Al$_2$RuZr in F$\bar{4}$3m by vdW-DF3-opt1 (remark: doubtful: the gap is so narrow that the bands may be inverted) → hole conductivity effective mass (directional harmonic mean) 0.424 mₑ
Nb$_2$LuYO$_8$ in P$\bar{1}$, (2,2) superlattice by GGA-PBEsol → hole conductivity effective mass (directional harmonic mean) 1.761 mₑ
K2NiF4-type Ca2GeO4 in I4/mmm, +1.5% biaxial strain in the (100) plane by SCAN → hole conductivity effective mass (directional harmonic mean) 1.312 mₑ, optical transition energy (median) 9.604 eV, strain energy 5.330 meV atom⁻¹, mean in-plane stress σ$_∥$ (positive = tensile) 4.942 GPa
In$_2$MgGeN$_4$ in Pm by r²SCAN → hole conductivity effective mass (directional harmonic mean) 0.346 mₑ